Computed values

| Crystal | Symmetry | Method | Static refractive index n(0) | High-frequency relative permittivity | n at 589 nm | Double refraction at long wavelengths | Birefringence value (Δn) at λ = 589 nm | Abbe coefficient |
|---|---|---|---|---|---|---|---|---|
| BaZnCr2O8 | R-3 | r2SCAN shifted to the HSE06 gap | 2.14 | 4.57 | 2.22 | 0.060 | 0.069 | 18 |